First-principles data

## trigonal RbW$_{3}$Cl$_{9}$ (rubidium tungsten chloride) in #147
r²SCAN+U results
modulus of the W atomic spin moment with SO coupling: 1.53 Bohr magnetons

## rhombohedral BaCaLa$_{2}$In$_{4}$ intermetallic in #166
DFT-r2SCAN results
shear modulus of elasticity: 18.1 GPa
elastic modulus (E): 46.9 GPa
Poisson coefficient: 0.30
calculated density: 5.87 g cm⁻³
bulk modulus: 38.4 GPa
universal anisotropy index A^U: 2.7